First-principles data

orthorhombic Co2TaAs3 (Pmn2_1); r2SCAN+rVV10; mass density 9.99 g/cm^3; formation energy with respect to competing phases 35 meV/atom; cohesive energy 4.94 eV/atom; total density of states (TDOS) at E_F 0.30 per eV per atom
monoclinic WHfO4 (C2/m); r²SCAN; mass density 10.30 g/cm^3; formation energy with respect to competing phases 140 meV/atom; cohesive energy 7.11 eV/atom